CsSc2Te2Th [Amm2] was studied in r2SCAN, where its unit cell volume (Z = 2) equals 377.8 Å³.